With r2SCAN meta-GGA, we obtain for PdRhNb6 [Pm-3] a bulk elastic modulus of 204 GPa.